crystal & space group & system & method & long-wavelength refractive index (IPA) & IPA birefringence Δn(0) in the static limit \\
\hline
Mg2Sn2AsP3 & C2 & gap: own, wavelength: 1550, thickness: 500 & r2SCAN with independent particles and r2SCANh's gap, at long wavelengths & 2.85 & 0.038 \\
Al1 Ir1 Si6 & #148 & gap: HSE06, wavelength: 633, thickness: 500 & r2SCAN with independent particles and HSE06's gap, at long wavelengths & 4.52 & 0.102 \\